{"formula": "PbInNpBr6", "sg": "P-31c", "xc": "r2SCAN+rVV10", "volume of the conventional unit cell (18 atoms) [Å³]": 678.2}
{"formula": "pyrite-type osmium diselenide", "xc": "r²SCAN", "unit cell volume (12 atoms) [Å³]": 213.8}